Formula; Symmetry; Case; Theory; Remark; Result
SrCo2GeO6; P-31m; no spin; r2SCAN+U; -; calculated smallest direct band-gap energy Eg,dir 3.46 eV
NbNF2; Pbca, #61; -; r2SCAN+rVV10; -; "volumetric mass density 5.10 g/cm³; E_compound − E_competing phases 1 meV atom⁻¹; cohesive energy Ec 5.81 eV per atom"
AlPaTiO6; P-31c, #163; -; r2SCAN with spin–orbit coupling; -; "spin-splitting energy ΔE (VB) 0.00 meV; k-linear spin-splitting coefficient of the valence band 0.00 eV Å; CB spin splitting 0.00 meV; spin-splitting parameter α of the conduction band 0.00 eV Å"
Y3Sc2S7; C2/m, #12; -; r2SCAN meta-GGA; -; "bare intraband plasma frequency ħω_p 2.02 eV; minimum principal-axis bare plasma energy ħω_p,min 0.72 eV; lowest-energy plasmon 1.15 eV; interband threshold energy Eib 0.73 eV; above-plasmon transparency window width 0.00 eV; total solar absorptance of an opaque surface 76 %"
Sc6C2OS3; C2/m, #12; -; r2SCAN meta-GGA; -; average interband contribution to Im(ε) in the 800–2500 nm range 1.9
CeReCl7; P4_2/mmc, #131; -; r2SCAN+U; -; V/N 34.3 Å3/atom
K2U2TiSe6; C2/m, #12; -; r2SCAN+rVV10; -; "saturation magnetic polarisation Js 0.21 T; spin polarization of the density of states at the Fermi level 100 %"
Ba4Ti3O10; I4/mmm, #139; -; HSE06 hybrid DFT; -; "calculated smallest direct band-gap energy Eg,dir 3.34 eV; calculated band gap in the presence of spin-orbit coupling 3.23 eV"
InGa3BSb5; R3m; -; DFT (PBEsol); -; min. optical phonon freq. at Γ (imag. as negative) 28.62 1/cm
CsPb2BSe4; R3, #146; -; r2SCAN+rVV10; -; V/N 31.9 Å3/atom
SrHfSi3O9; P-6c2, #188; Si_Hf center; r2SCAN with HSE06 band edges; -; "(0/+) CTL above the VBM 1.19 eV; (0/+) CTL below the CBM 5.36 eV"
cobalt phosphosulfide; Pca2_1, #29; -; r2SCAN meta-GGA; signs depend on the cell's orientation; "ionic contribution to the electro-optic coefficient r33 -0.35 pm/V; ionic contribution to the electro-optic coefficient r23 0.27 pm/V; ionic contribution to the electro-optic coefficient r42 0.03 pm/V; ionic contribution to the electro-optic coefficient r13 0.05 pm/V; ionic contribution to the electro-optic coefficient r51 -0.04 pm/V"
NiFeNbO4F2; Pm; -; r2SCAN+U; -; "shortest Nb–O bond length 1.85 Å; shortest Fe–O bond length 1.90 Å; shortest Ni–F bond length 1.98 Å; shortest Ni–O bond length 2.01 Å; shortest Fe–F bond length 2.03 Å"
KTlZrTe3; P21/m; -; r2SCAN+rVV10; -; "Vzz at the Zr nucleus -2.40 ×10²¹ V/m²; asymmetry parameter of the electric field gradient at Zr 0.02; absolute value of eQV_zz/h at the zirconium nucleus 10.2 MHz; highest Zr NQR frequency 3.07 MHz"
GaSb/In0.125Al0.875As0.25Sb0.75, strained to GaSb (001); -; -; HSE06 with spin–orbit coupling; -; "valence-band offset (GaSb minus In0.125Al0.875As0.25Sb0.75) 0.478 eV; calculated band gap Eg of GaSb 0.589 eV; calculated band gap Eg of In0.125Al0.875As0.25Sb0.75 1.410 eV"
HgInAs; C2/m, #12; -; DFT (PBEsol); -; V/N 23.4 Å3/atom